First-principles data

CoFeP (space group No. 216) by PBE => cell volume 153.4 Å³, number of formula units Z 4
Pd6LiAs (space group No. 139) by r2SCAN => cell volume (16 atoms) 228.3 Å³
Mo2Ti2N3 (space group No. 139) by HSE06 => cell volume (Z = 2) 146.5 Å³, volume per atom 10.46 Å³
MoTaCN (space group No. 156) by SevenNet-l3i5 (machine-learned potential) => cell volume 44.30 Å³, number of formula units Z 1
ordered Cs0.5Li0.5Sn (space group No. 194) by r2SCAN+rVV10 => cell volume 1190 Å³, number of atoms in the cell 32
TaAs (space group No. 189) by r2SCAN+D3(BJ) => cell volume 117.7 Å³, number of formula units Z 3
AlPt2Ti (space group No. 123) by r2SCAN => cell volume (Z = 1) 59.08 Å³
Rh2LaB2P (space group No. 139) by HSE06 => cell volume (12 atoms) 178.6 Å³
C10H10LiNO3 (space group No. 5) by r2SCAN+rVV10 => cell volume (100 atoms) 906.0 Å³
Sn5Si3 (space group No. 8) by revPBE0 => cell volume 467.6 Å³, number of formula units Z 2, volume per atom 29.23 Å³
PbCaSb4O12 (space group P-31m) by PBEsol => cell volume (Z = 1) 251.2 Å³
rutile SnO2 (space group P42/mnm) by PET-MAD-S 1.6 (machine-learned potential) => cell volume 72.50 Å³, number of formula units Z 2
Mg2Li3Si5 (space group No. 123) by r2SCAN => cell volume (10 atoms) 152.1 Å³
Cd5SSeTe3 (space group Cm) by HISS => cell volume 625.7 Å³, number of atoms in the cell 20
PtCoGeSi (space group No. 4) by PET-OMat-S (machine-learned potential) => cell volume 110.3 Å³, number of formula units Z 2
As (space group C2/m) by PET-OMat-S (machine-learned potential) => cell volume (2 atoms) 40.76 Å³
Mg4HgSe5 (space group I4/mmm) by r2SCAN => cell volume (20 atoms) 426.0 Å³
Cr3Ge (space group P4/mmm) by r2SCAN => cell volume (Z = 1) 56.20 Å³
PtCu2Se4 (space group No. 74) by r2SCAN => cell volume 557.8 Å³, number of atoms in the cell 28, volume per atom 19.92 Å³
V2MgO5 (space group No. 63) by r2SCAN+rVV10 => cell volume 399.4 Å³, number of atoms in the cell 32, volume per atom 12.48 Å³
Pt2KS3 (space group No. 166) by optB86b-vdW => cell volume (hexagonal axes) 818.6 Å³, number of atoms in the cell 36
WLi6O6 (space group No. 148) by PET-MAD-S 1.6 (machine-learned potential) => cell volume (hexagonal axes) 366.6 Å³, number of formula units Z 3
Ga2AuCuTe4 (space group No. 7) by r2SCAN => cell volume (Z = 2) 456.8 Å³
InScYN3 (space group No. 156) by SevenNet-l3i5 (machine-learned potential) => cell volume (6 atoms) 78.86 Å³
MnB (space group I41/amd) by HISS (remark: doubtful) => cell volume 154.2 Å³, number of atoms in the cell 16
Ba3PbMgUO9 (space group P4/nmm) by r2SCAN => cell volume 455.1 Å³, number of atoms in the cell 30
AlCuTeS (space group No. 24) by HSE06 => cell volume 366.9 Å³, number of formula units Z 4, volume per atom 22.93 Å³
4H(a)-TaSe2 by r2SCAN+rVV10 => cell volume 265.8 Å³, number of atoms in the cell 12
Sm2Fe3Ge5 (space group Ibam) by PBE => cell volume 678.8 Å³, number of formula units Z 4, volume per atom 16.97 Å³
B6N5Sb (space group No. 155) by rev-vdW-DF2 => cell volume (hexagonal axes, 36 atoms) 413.9 Å³, volume per atom 11.50 Å³
Sr2OTe (space group P4/nmm) by SCAN => cell volume (8 atoms) 218.0 Å³, volume per atom 27.25 Å³
CdHgS2 (space group P-4m2) by PW91 => cell volume 106.2 Å³, number of formula units Z 1